{"compound": "Hf3Ni3As4", "space_group": "I-43d", "system": "at 600 K", "method": "r2SCAN", "lattice thermal conductivity (kL) [W/m·K]": 1.6, "kL (no isotope scattering) [W/m·K]": 1.6, "lattice thermal conductivity at a crystallite size of 100 nm [W/m·K]": 1.2, "phononic thermal diffusivity [mm²/s]": 0.61, "CV/V [MJ/(m³ K)]": 2.58, "heat-capacity-weighted anharmonic phonon linewidth as a percentage of frequency": 2.6}
{"compound": "In2CdSiAs4", "space_group": "I-42m", "system": "T/K = 300", "method": "r2SCAN+rVV10", "κph ∥ a [W/m·K]": 9.0, "lattice thermal conductivity along [010] [W/m·K]": 9.0, "κ_lat (c axis) [W/m·K]": 7.9}
{"compound": "HgCuAgGeSe4", "space_group": "I-4", "system": "T/K = 300", "method": "r2SCAN+rVV10", "κph ∥ a [W/m·K]": 0.65, "lattice thermal conductivity along [010] [W/m·K]": 0.65, "κ_lat (c axis) [W/m·K]": 0.54}
{"compound": "Ni2ZnAgF8", "space_group": "C2/m", "system": "T/K = 600", "method": "r2SCAN+U", "κph ∥ a [W/m·K]": 2.3, "lattice thermal conductivity along [010] [W/m·K]": 2.2, "κ_lat (c axis) [W/m·K]": 2.7}
{"compound": "W2GaLiO8", "space_group": "P2/c", "system": "T/K = 300", "method": "r2SCAN", "κph ∥ a [W/m·K]": 1.7, "lattice thermal conductivity along [010] [W/m·K]": 2.8, "κ_lat (c axis) [W/m·K]": 5.5}